At the r2SCAN meta-GGA level, L12 Cu3Pd in Pm-3m, cubic shows a unit cell volume (4 atoms) of 49.56 Å³. According to r2SCAN meta-GGA, Hg4Cd2Mg2Te3Se5 in I4mm, tetragonal has a cell volume of 797.5 Å³ and a number of atoms in the cell of 32. According to PET-OMAD-S (machine-learned potential), AgB in R-3m, rhombohedral has a cell volume (hexagonal axes, Z = 6) of 140.8 Å³. At the GGA-PBE level, B1 zirconium monocarbide shows a cell volume of 104.4 Å³ and a number of atoms in the cell of 8. According to SevenNet-0 (machine-learned potential), MnMg3O4 in I4/mmm, tetragonal (remark: not the ground state) has a cell volume V (Z = 2) of 162.7 Å³. According to DFT-LDA, copper cobalt tin selenide in Fmm2, orthorhombic has a unit cell volume (Z = 4) of 672.5 Å³. According to SCAN, TaTiW2 in Pmmm has a cell volume V (4 atoms) of 64.26 Å³. According to r2SCAN meta-GGA, Bi4Pb7Te11Se2 in P-1, triclinic has a conventional cell volume of 866.6 Å³, a number of atoms in the cell of 24 and a volume per atom of 36.11 Å³. According to vdW-DF-C09, Ge2Te5 in C2/m, monoclinic has a cell volume V (14 atoms) of 436.5 Å³. According to PBEsol+D3(BJ), InGa2Sb3 in P3m1 has a conventional cell volume (Z = 1) of 177.0 Å³. At the GFN1-xTB (tight binding) level, Si2SnGe in P31m shows a cell volume V (12 atoms) of 297.7 Å³. At the GGA-PBEsol level, Zn4Ni3Ti in R-3m, rhombohedral shows a volume of the conventional unit cell (hexagonal axes, Z = 3) of 297.1 Å³. At the GGA-PBEsol level, PtHfSr2O6 in C2/m, monoclinic shows a volume of the unit cell of 255.6 Å³, a number of formula units Z of 2 and a volume per atom of 12.78 Å³. According to r2SCAN+D3(BJ), PtTiSSe3 in P3m1, trigonal has a volume of the unit cell (Z = 1) of 127.8 Å³ and a volume per atom of 21.30 Å³. According to r2SCAN meta-GGA, Mn2Na3P3 in Imma, orthorhombic has a unit cell volume (Z = 4) of 630.7 Å³. According to GGA-PBEsol, zinc-blende indium(III) nitride has a volume of the conventional unit cell (Z = 4) of 124.2 Å³. At the MS2 level, PtRuHfSi2 in I-4m2, tetragonal shows a unit cell volume of 151.8 Å³, a number of formula units Z of 2 and a volume per atom of 15.18 Å³. At the rVV10 level, phosphorus in P-3m1, trigonal shows a unit cell volume (2 atoms) of 43.18 Å³. According to PET-OMat-S (machine-learned potential), Nb2Ta3TiC3 in Cm, monoclinic has a cell volume of 250.7 Å³ and a number of formula units Z of 2. According to r2SCAN meta-GGA, PdSiS3 in C2/m, monoclinic has a unit-cell volume (Z = 4) of 444.0 Å³. According to r2SCAN meta-GGA, CsK2TeH in P4/mmm has a volume of the conventional unit cell (5 atoms) of 174.4 Å³. At the r2SCAN meta-GGA level, MgScRh in P-62m shows a cell volume (Z = 3) of 164.3 Å³ and a volume per atom of 18.25 Å³. At the PET-OMat-S (machine-learned potential) level, cadmium cyanamide in R-3m, rhombohedral shows a unit-cell volume (hexagonal axes, 12 atoms) of 164.7 Å³. At the r2SCAN meta-GGA level, Co2AsTe2 in P63/mmc, hexagonal shows a unit cell volume of 205.3 Å³, a number of atoms in the cell of 10 and a volume per atom of 20.53 Å³. At the r2SCAN meta-GGA level, Sr2ScRh4Sn3 in P-4m2 shows a cell volume of 220.9 Å³ and a number of atoms in the cell of 10. According to GGA-PBEsol, AlIn5Pd3 in P3m1, trigonal has a volume of the conventional unit cell (Z = 1) of 185.7 Å³. According to GGA-PBEsol, Ni4LuGe in F-43m, cubic has a conventional cell volume of 311.2 Å³, a number of formula units Z of 4 and a volume per atom of 12.97 Å³. At the r2SCAN+rVV10 level, TlGeON in Pca21, orthorhombic shows a unit cell volume (16 atoms) of 260.0 Å³. According to rev-vdW-DF2, Ga2Ca3As4 in C2/c, monoclinic has a conventional cell volume of 886.4 Å³ and a number of formula units Z of 4. At the GGA-PBEsol level, SnMn3 in P4mm, tetragonal shows a unit cell volume (4 atoms) of 55.24 Å³ and a volume per atom of 13.81 Å³. According to revTPSS, SiGe in P3m1, trigonal has a volume of the conventional unit cell of 209.7 Å³, a number of formula units Z of 5 and a volume per atom of 20.97 Å³. According to PET-OMat-S (machine-learned potential), BiAlSe in Cmc21, orthorhombic has a unit-cell volume of 365.4 Å³ and a number of formula units Z of 4.